Computed values

When BaC6 in P63/mmc, no. 194 is calculated with DFT (r2SCAN), the total magnetic moment per atom is 0.0 μB/atom.

We ran r2SCAN+rVV10 on As2Se3 in P-3m1 and found that its wavenumber shift per unit pressure of the highest-lying mode is 3.0 cm-1/GPa, its −d ln ω_max/d ln V is 0.43, its smallest Gruneisen parameter of phonon modes at 50 cm-1 and above is 0.4 and its K is 36 GPa. Experiment gives As2Se3 (amorphous) a bulk modulus of 14 GPa.